Simulation summary

r2SCAN meta-GGA gives Fe7Co [Pmmm] a cobalt electric field gradient (V$_{zz}$) of 1.02 ×10²¹ V/m², a (V$_{xx}$ − V$_{yy}$)/V$_{zz}$ at the Co site of 0.44, a magnitude of the Co quadrupole coupling constant of 10.4 MHz and a position of the highest-frequency peak in the cobalt NQR spectrum of 2.18 MHz.
r2SCAN meta-GGA gives CoPdAs$_{4}$ [P2/m] a cobalt electric field gradient (V$_{zz}$) of -1.21 ×10²¹ V/m², a (V$_{xx}$ − V$_{yy}$)/V$_{zz}$ at the Co site of 0.18, a magnitude of the Co quadrupole coupling constant of 12.3 MHz and a position of the highest-frequency peak in the cobalt NQR spectrum of 2.62 MHz.